{"compound": "F₄NiSn", "space_group": "P1̄, triclinic", "system": "evaluated at temperature T = 300 K", "method": "r2SCAN+U", "κ_ph [W/(m K)]": 1.4, "isotopically pure κ_ph [W/(m K)]": 1.4, "phonon thermal conductivity for a grain size of 100 nm [W/(m K)]": 1.3, "lattice contribution to the thermal diffusivity [mm²/s]": 0.51, "volumetric specific heat at constant volume [MJ/(m³ K)]": 2.72, "anharmonic phonon linewidth as a percentage of phonon frequency (weighted by heat capacity)": 7.2}
{"compound": "NaP (sodium monophosphide)", "space_group": "P2₁2₁2₁, orthorhombic", "system": "evaluated at temperature T = 300 K", "method": "r²SCAN", "κ_ph [W/(m K)]": 1.0, "isotopically pure κ_ph [W/(m K)]": 1.0, "phonon thermal conductivity for a grain size of 100 nm [W/(m K)]": 0.93, "lattice contribution to the thermal diffusivity [mm²/s]": 0.59, "volumetric specific heat at constant volume [MJ/(m³ K)]": 1.78, "anharmonic phonon linewidth as a percentage of phonon frequency (weighted by heat capacity)": 4.7}
{"compound": "triclinic La₂O₉W₂", "system": "evaluated at temperature T = 600 K", "method": "r²SCAN", "κ_ph [W/(m K)]": 1.3, "isotopically pure κ_ph [W/(m K)]": 1.3, "phonon thermal conductivity for a grain size of 100 nm [W/(m K)]": 1.2, "lattice contribution to the thermal diffusivity [mm²/s]": 0.45, "volumetric specific heat at constant volume [MJ/(m³ K)]": 2.82, "anharmonic phonon linewidth as a percentage of phonon frequency (weighted by heat capacity)": 6.5}
{"compound": "hexagonal Mn5Si3", "space_group": "P63/mcm", "system": "at 600 K", "method": "r²SCAN", "remark": "metallic, and in good metals electrons carry most of the heat; the lattice part leaves out scattering by electrons, so may be too high", "phonon thermal conductivity along the a axis [W/(m K)]": 3.5, "lattice thermal conductivity along the b axis [W/(m K)]": 3.5, "c-axis phonon thermal conductivity k_ph [W/(m K)]": 5.4}
{"compound": "orthorhombic calcium metagermanate perovskite", "system": "evaluated at temperature T = 600 K", "method": "r²SCAN", "κ_ph [W/(m K)]": 4.7, "isotopically pure κ_ph [W/(m K)]": 4.7, "phonon thermal conductivity for a grain size of 100 nm [W/(m K)]": 4.0, "lattice contribution to the thermal diffusivity [mm²/s]": 1.3, "volumetric specific heat at constant volume [MJ/(m³ K)]": 3.71, "anharmonic phonon linewidth as a percentage of phonon frequency (weighted by heat capacity)": 4.9}
{"compound": "AsSb₂Se₂", "space_group": "C2/m, monoclinic", "system": "evaluated at temperature T = 600 K", "method": "r2SCAN+rVV10", "κ_ph [W/(m K)]": 0.92, "isotopically pure κ_ph [W/(m K)]": 0.92, "phonon thermal conductivity for a grain size of 100 nm [W/(m K)]": 0.77, "lattice contribution to the thermal diffusivity [mm²/s]": 0.60, "volumetric specific heat at constant volume [MJ/(m³ K)]": 1.54, "anharmonic phonon linewidth as a percentage of phonon frequency (weighted by heat capacity)": 7.9}
{"compound": "KMgP", "space_group": "P4/nmm", "system": "at 300 K", "method": "r²SCAN", "κ_ph [W/(m K)]": 4.7, "isotopically pure κ_ph [W/(m K)]": 4.8, "phonon thermal conductivity for a grain size of 100 nm [W/(m K)]": 3.5, "lattice contribution to the thermal diffusivity [mm²/s]": 3.1, "volumetric specific heat at constant volume [MJ/(m³ K)]": 1.53, "anharmonic phonon linewidth as a percentage of phonon frequency (weighted by heat capacity)": 1.4}
{"compound": "CaCu₂F₈Sr", "space_group": "I4̄, tetragonal", "system": "evaluated at temperature T = 300 K", "method": "r²SCAN", "κ_ph [W/(m K)]": 1.9, "isotopically pure κ_ph [W/(m K)]": 1.9, "phonon thermal conductivity for a grain size of 100 nm [W/(m K)]": 1.7, "lattice contribution to the thermal diffusivity [mm²/s]": 0.70, "volumetric specific heat at constant volume [MJ/(m³ K)]": 2.68, "anharmonic phonon linewidth as a percentage of phonon frequency (weighted by heat capacity)": 6.8}
{"compound": "CuLaMgS₃", "space_group": "P2₁/m, monoclinic", "system": "evaluated at temperature T = 300 K", "method": "r²SCAN", "phonon thermal conductivity along the a axis [W/(m K)]": 1.6, "lattice thermal conductivity along the b axis [W/(m K)]": 3.1, "c-axis phonon thermal conductivity k_ph [W/(m K)]": 2.3}
{"compound": "Ba₃IrO₆Zn", "space_group": "C2/c, monoclinic", "system": "evaluated at temperature T = 300 K", "method": "r²SCAN", "κ_ph [W/(m K)]": 2.2, "isotopically pure κ_ph [W/(m K)]": 2.2, "phonon thermal conductivity for a grain size of 100 nm [W/(m K)]": 1.7, "lattice contribution to the thermal diffusivity [mm²/s]": 0.98, "volumetric specific heat at constant volume [MJ/(m³ K)]": 2.28, "anharmonic phonon linewidth as a percentage of phonon frequency (weighted by heat capacity)": 4.3}
{"compound": "FeAlF6", "space_group": "R-3", "system": "at 600 K", "method": "r2SCAN+U", "κ_ph [W/(m K)]": 4.3, "isotopically pure κ_ph [W/(m K)]": 4.3, "phonon thermal conductivity for a grain size of 100 nm [W/(m K)]": 3.9, "lattice contribution to the thermal diffusivity [mm²/s]": 1.3, "volumetric specific heat at constant volume [MJ/(m³ K)]": 3.33, "anharmonic phonon linewidth as a percentage of phonon frequency (weighted by heat capacity)": 4.4}
{"compound": "AgAs₃Ge₂", "space_group": "Cc, monoclinic", "system": "evaluated at temperature T = 300 K", "method": "r²SCAN", "remark": "metallic, and in good metals electrons carry most of the heat; the lattice part leaves out scattering by electrons, so may be too high", "κ_ph [W/(m K)]": 4.0, "isotopically pure κ_ph [W/(m K)]": 4.0, "phonon thermal conductivity for a grain size of 100 nm [W/(m K)]": 2.1, "lattice contribution to the thermal diffusivity [mm²/s]": 2.4, "volumetric specific heat at constant volume [MJ/(m³ K)]": 1.64, "anharmonic phonon linewidth as a percentage of phonon frequency (weighted by heat capacity)": 1.6}
{"compound": "CoO₆ScSr₃", "space_group": "R3̄c, rhombohedral", "system": "evaluated at temperature T = 600 K", "method": "r2SCAN+U", "phonon thermal conductivity along the a axis [W/(m K)]": 3.3, "lattice thermal conductivity along the b axis [W/(m K)]": 3.3, "c-axis phonon thermal conductivity k_ph [W/(m K)]": 7.2}
{"compound": "InMoO₄", "space_group": "Cmmm, orthorhombic", "system": "evaluated at temperature T = 300 K", "method": "r2SCAN+U", "κ_ph [W/(m K)]": 17, "isotopically pure κ_ph [W/(m K)]": 17, "phonon thermal conductivity for a grain size of 100 nm [W/(m K)]": 12, "lattice contribution to the thermal diffusivity [mm²/s]": 6.5, "volumetric specific heat at constant volume [MJ/(m³ K)]": 2.61, "anharmonic phonon linewidth as a percentage of phonon frequency (weighted by heat capacity)": 2.3}
{"compound": "zinc silicate-III", "space_group": "Pnma, orthorhombic", "system": "evaluated at temperature T = 300 K", "method": "r²SCAN", "phonon thermal conductivity along the a axis [W/(m K)]": 8.8, "lattice thermal conductivity along the b axis [W/(m K)]": 13, "c-axis phonon thermal conductivity k_ph [W/(m K)]": 13}
{"compound": "α-potassium yttrium tungstate", "system": "evaluated at temperature T = 600 K", "method": "r²SCAN", "phonon thermal conductivity along the a axis [W/(m K)]": 1.5, "lattice thermal conductivity along the b axis [W/(m K)]": 1.2, "c-axis phonon thermal conductivity k_ph [W/(m K)]": 2.0}
{"compound": "Mg₅MnSb₄", "space_group": "P3m1, trigonal", "system": "evaluated at temperature T = 300 K", "method": "r2SCAN+rVV10", "κ_ph [W/(m K)]": 1.3, "isotopically pure κ_ph [W/(m K)]": 1.4, "phonon thermal conductivity for a grain size of 100 nm [W/(m K)]": 1.1, "lattice contribution to the thermal diffusivity [mm²/s]": 0.87, "volumetric specific heat at constant volume [MJ/(m³ K)]": 1.55, "anharmonic phonon linewidth as a percentage of phonon frequency (weighted by heat capacity)": 5.6}
{"compound": "TaON", "space_group": "C2/m", "system": "at 300 K", "method": "r²SCAN", "κ_ph [W/(m K)]": 8.7, "isotopically pure κ_ph [W/(m K)]": 8.7, "phonon thermal conductivity for a grain size of 100 nm [W/(m K)]": 5.4, "lattice contribution to the thermal diffusivity [mm²/s]": 3.8, "volumetric specific heat at constant volume [MJ/(m³ K)]": 2.29, "anharmonic phonon linewidth as a percentage of phonon frequency (weighted by heat capacity)": 1.9}
{"compound": "Ca3Al2(SeO3)6", "space_group": "R-3c", "system": "at 300 K", "method": "r²SCAN", "phonon thermal conductivity along the a axis [W/(m K)]": 3.3, "lattice thermal conductivity along the b axis [W/(m K)]": 3.3, "c-axis phonon thermal conductivity k_ph [W/(m K)]": 2.6}
{"compound": "Al₂AsCuSe₂", "space_group": "I4̄m2, tetragonal", "system": "evaluated at temperature T = 300 K", "method": "r²SCAN", "phonon thermal conductivity along the a axis [W/(m K)]": 10, "lattice thermal conductivity along the b axis [W/(m K)]": 10, "c-axis phonon thermal conductivity k_ph [W/(m K)]": 4.8}
{"compound": "CdV2(P2O7)2", "space_group": "P-1", "system": "at 600 K", "method": "r2SCAN+U", "phonon thermal conductivity along the a axis [W/(m K)]": 1.7, "lattice thermal conductivity along the b axis [W/(m K)]": 1.7, "c-axis phonon thermal conductivity k_ph [W/(m K)]": 1.4}
{"compound": "monoclinic InSe", "space_group": "C2/m", "system": "at 300 K", "method": "r2SCAN+rVV10", "κ_ph [W/(m K)]": 5.1, "isotopically pure κ_ph [W/(m K)]": 5.2, "phonon thermal conductivity for a grain size of 100 nm [W/(m K)]": 3.3, "lattice contribution to the thermal diffusivity [mm²/s]": 3.4, "volumetric specific heat at constant volume [MJ/(m³ K)]": 1.50, "anharmonic phonon linewidth as a percentage of phonon frequency (weighted by heat capacity)": 1.5, "experiment": "InSe (γ, R3m): thermal conductivity 0.76 W/(m K) (along c)"}
{"compound": "alpha-boron", "system": "evaluated at temperature T = 300 K", "method": "r²SCAN", "phonon thermal conductivity along the a axis [W/(m K)]": 89, "lattice thermal conductivity along the b axis [W/(m K)]": 89, "c-axis phonon thermal conductivity k_ph [W/(m K)]": 170, "experiment": "B (phase not stated): thermal conductivity 27 W/(m K) (300 K); B (rhombohedral, R-3m): thermal conductivity 27 W/(m K) (298 K)"}
{"compound": "AgTe₂Tm", "space_group": "P4̄2₁m, tetragonal", "system": "evaluated at temperature T = 300 K", "method": "r2SCAN+rVV10", "phonon thermal conductivity along the a axis [W/(m K)]": 1.3, "lattice thermal conductivity along the b axis [W/(m K)]": 1.3, "c-axis phonon thermal conductivity k_ph [W/(m K)]": 1.2}